Within r2SCAN meta-GGA, Li substituting for Bi in Ba2BiTaO6 (space group C2/m) (1 in 4) is found to have a lattice constant a of 10.36 Å, a b lattice parameter of 5.940 Å, a length of lattice vector c of 5.991 Å, an average distance from the impurity site to the 6 nearest atoms of 2.327 Å and a relative change in mean atomic volume of -3.571 %.

A Cd atom occupying an Al lattice site (CdAl) in AlFe₂B₂ (space group P4/mbm) (1 in 6) was studied in r2SCAN meta-GGA, where its lattice constant a equals 5.597 Å, its length of lattice vector c equals 2.867 Å, its average distance from the impurity site to the 14 nearest atoms equals 2.553 Å and its relative change in mean atomic volume equals 2.105 %.